When MnIrZn2 (space group P4/mmm, No. 123) is calculated with r2SCAN meta-GGA, the magnetic moment is 0.0 μB per atom.

We ran r2SCAN meta-GGA on V6MnNi (space group P4/mmm, No. 123) and found that its magnetic moment is 0.1 μB per atom.

When Mn2Al5Ge5 (space group Cmcm, No. 63) is calculated with r2SCAN meta-GGA, the magnetic moment is 0.0 μB per atom.

When CuCrF6 (space group R-3, No. 148) is calculated with r²SCAN+U, the magnetic moment is 0.1 μB per atom.

When Ti2CO (space group R-3m, No. 166) is calculated with r2SCAN meta-GGA, the magnetic moment is 0.0 μB per atom.

We ran r²SCAN+rVV10 on AgMnBr4 (space group P21/c, No. 14) and found that its magnetic moment is 0.0 μB per atom.

When MnIr3 (space group Pmmm, No. 47) is calculated with r2SCAN meta-GGA, the magnetic moment is 0.0 μB per atom.

When Sr2MgRuO6 (space group C2/m) is calculated with r2SCAN meta-GGA, the magnetic moment is 0.2 μB per atom.

When RbNpCl4 (space group C2/c, No. 15) is calculated with r²SCAN+rVV10, the magnetic moment is 0.7 μB per atom.

We ran r²SCAN+U on AgNiPtO4 (space group Imma, No. 74) and found that its magnetic moment is 0.1 μB per atom.

When In12GeSi12Se35 (space group Cm, No. 8) is calculated with r²SCAN+rVV10, the magnetic moment is 0.0 μB per atom.

When A15 V3Ga (space group Pm-3n) is calculated with RPBE, the magnetic moment is 0.3 μB per atom.

We ran r2SCAN meta-GGA on Cd4TeS3 (space group I-42m) and found that its magnetic moment is 0.0 μB per atom.

We ran r2SCAN meta-GGA on Fe3RuB16 (space group P2/m, No. 10) (remark: the magnetic order is undecided) and found that its magnetic moment is 0.1 μB per atom.

When GdMnON (space group P4/nmm, No. 129) is calculated with r2SCAN meta-GGA, the magnetic moment is 0.0 μB per atom.

We ran r2SCAN meta-GGA on NaNpTaO6 (space group P-31c) and found that its magnetic moment is 0.1 μB per atom.

We ran r²SCAN+rVV10 on Ti2SbTe (space group P-6m2) (remark: the magnetic order is undecided) and found that its magnetic moment is 0.0 μB per atom.

When VGaO3 (space group R3c, No. 161) (constrained to the AlGaO3 lattice) is calculated with r2SCAN meta-GGA, the magnetic moment is 0.4 μB per atom.

We ran r2SCAN meta-GGA on RbAuAl2Te4 (space group I41/acd, No. 142) and found that its magnetic moment is 0.0 μB per atom.

We ran HSE06 hybrid DFT on Mg2InSbO6 (space group R3, No. 146) and found that its magnetic moment is 0.0 μB per atom.

We ran r2SCAN meta-GGA on Fe3Pd4 (space group I4/mmm, No. 139) and found that its magnetic moment is 1.6 μB per atom.

When CrBrI2 (space group Ama2, No. 40) is calculated with rev-vdW-DF2+U (remark: not the ground state), the magnetic moment is 0.8 μB per atom.

When Au6AlSe2 (space group P21/m, No. 11) is calculated with GGA-PBEsol, the magnetic moment is 0.0 μB per atom.

When U4RhGa12 (space group Im-3m, No. 229) is calculated with r2SCAN meta-GGA, the magnetic moment is 0.0 μB per atom.